formula, space group, system, method, remark, result, expt.
glassy Hf0.3Nb0.27Ti0.23La0.2O2.04, -, -, r2SCAN+rVV10, a learned potential made the glass, harmonic heat capacity (100 K) 0.160 J/(g K); harmonic heat capacity (150 K) 0.240 J/(g K); harmonic heat capacity (200 K) 0.301 J/(g K); harmonic heat capacity (250 K) 0.347 J/(g K); harmonic heat capacity (300 K) 0.381 J/(g K); harmonic heat capacity (400 K) 0.425 J/(g K), -
CeAgGe, P63mc, temperature: 600 K, r²SCAN, -, frequency below which heat is carried (50%) 41 cm-1; frequency below which heat is carried (90%) 102 cm-1, -
ordered Na0.5Li1.5HgO2, Pm, -, r²SCAN, -, shear modulus 15 GPa; Young's modulus 39 GPa, -
C5H3N3O5, Pna21, -, r2SCAN+rVV10, -, nearest neighbours (H–N) 1.03 Å; nearest neighbours (C–H) 1.08 Å; nearest neighbours (O–N) 1.22 Å; nearest neighbours (C–O) 1.23 Å; nearest neighbours (C–C) 1.37 Å, -
ordered CuIn0.5Ga0.5O2, C2/m, -, GGA-PBEsol, doubtful, static dielectric constant 9.7, -
Li2MnHfS4, P2/m, -, r2SCAN shifted to the HSE06 gap, -, refractive index at 589 nm (nearly perpendicular to the ab plane) 2.56; refractive index at 589 nm (along b) 2.86; refractive index at 589 nm (at 7° from a) 2.99, -
CrCl3·6H2O, R-3c, -, r2SCAN+U+rVV10, -, electron density of states mass 10 m_e; effective density of conduction states at 300 K 8.5e+20 per cm³; distance to the next conduction band of its spin 0.00 eV; distance to the conduction bottom of the other spin 0.56 eV; hole mass 5.3 m_e; hole density of states mass 8.3 m_e, -
ScNb4C4H, I4/m, spin-orbit: if heavy, r2SCAN with the coupling to phonons, -, "Sommerfeld coefficient γ in r2SCAN, with any correction for spin-orbit coupling 17.32 mJ/(mol K²)", -
ordered PbZr0.75Ti0.25O3, I4mm, Pb(4f7/2) photoemission peak, HSE06, -, binding energy from the valence band top 135.07 eV, -
FePd4Cu3, C2/m, -, r²SCAN, -, plasma frequency 5.75 eV; rms Fermi velocity 6.23 ×10⁵ m/s; resistivity times mean free path 10.6 ×10⁻¹⁶ Ω m²; lowest plasma frequency 5.16 eV; highest plasma frequency 6.54 eV; resistivity times mean free path along best axis 7.23 ×10⁻¹⁶ Ω m², -
amorphous Al3O3N, -, "interstitial O, mean over sites", HSE06, this method failed its lab check in oxides; a learned potential made the glass; only 2 of 6 sites gave a value, effective correlation energy U (charge -1) -0.74 eV, -
Al2Te2S, Cmc21, -, r2SCAN+rVV10, -, magnetic moment 0.00 μB per atom, -
Ni2PtCu2Ga2, C2/m, -, r²SCAN, -, interband ε2 (3 eV) 11; interband ε2 (5 eV) 8.4, -
C8H7NO2S, P21/c, -, r2SCAN+rVV10, -, field gradient Vzz (N) -9.11 ×10²¹ V/m²; field gradient's asymmetry (N) 0.05; quadrupole coupling size (N) 4.50 MHz; highest NQR line (N) 3.43 MHz; field gradient Vzz (S) 8.35 ×10²¹ V/m²; field gradient's asymmetry (S) 0.18, -
TbErCu2O4, P-3m1, -, r²SCAN, -, electron mass (in the ab plane) 0.79 m_e; electron mass (along c) 0.77 m_e, -
tristrontium aluminate, P1, -, r²SCAN, -, calculated band gap 4.39 eV, Sr3Al2O6 (Pa-3): band gap = 6.3 eV